Computed values

Calculations on BaLa in P4/nmm with r²SCAN yield a ρλ along the worst axis of 36.1 ×10⁻¹⁶ Ω m² and a degree of spin polarization of the current of -12 %.

With PBEsol, we obtain for NbPt3 in Pmmn a formation energy per atom of -0.69 eV/atom.

Calculations on hexagonal CaCoOTe in P63mc with r2SCAN+U yield a B0 of 55 GPa.

With r²SCAN, we obtain for Sc5ZrCo4 in P4/mmm a shear modulus of elasticity of 53 GPa.

Calculations on monoclinic CuInCrTe3 in P21/m with r2SCAN+rVV10 yield a Cr-projected spin moment magnitude from a calculation with spin-orbit coupling of 3.23 μ_B.

Calculations on orthorhombic Ta2Pd3S8 in Pbam (temp. 600 K) with r²SCAN yield a lattice thermal conductivity κL of an individual 100 nm crystallite along the a axis of 1.0 W/(m·K), a lattice thermal conductivity along the b axis within a single 100 nm grain of 0.88 W/(m·K) and a lattice thermal conductivity along the c axis within a single 100 nm grain of 12 W/(m·K).

With r2SCAN+SOC, we obtain for electrons in BaP3 in P21/c a Seebeck coefficient at 900 K and a carrier concentration of 1e+18 cm⁻³ of -768 uV/K, a Seebeck coefficient at 900 K and a carrier concentration of 1e+19 cm⁻³ of -570 uV/K, a Seebeck coefficient at 900 K and a carrier concentration of 1e+20 cm⁻³ of -372 uV/K and a Seebeck coefficient at 900 K and a carrier concentration of 1e+21 cm⁻³ of -177 uV/K.

With r²SCAN, we obtain for a dilute S solute in Zr2Cu in I4/mmm (remark: it replaces Cu) a solution energy E_sol at solute saturation of 1.26 eV and a solute misfit volume of 0.5 Å³ per solute atom.

Calculations on orthorhombic Cd3Be2S5 in Imm2 (constrained to the Cd3Be2Se5 lattice) with r²SCAN yield a B0 of 36 GPa.

With r²SCAN, we obtain for tetragonal LaPtZnGe2 in I-4m2 an unscreened plasma frequency of 4.17 eV, an RMS Fermi velocity of 7.32 ×10⁵ m/s, a ρ0λ product of 21.2 ×10⁻¹⁶ Ω m², a minimum unscreened plasma frequency of 3.65 eV, a max. plasma freq. of 4.41 eV and a figure of merit ρλ along the optimal transport axis of 20.2 ×10⁻¹⁶ Ω m².

Calculations on hexagonal SrSb2O6 in P63/mcm with r²SCAN yield an elastic constant C11 of 230 GPa, an elastic constant C12 of 115 GPa, an elastic constant C13 of 48.5 GPa, an elastic constant C33 of 119 GPa and an elastic constant C44 of 30.8 GPa.

Calculations on monoclinic Tl2AgNpCl8 in P2/m with r2SCAN+U yield a volume per atom of 31.6 A^3/atom.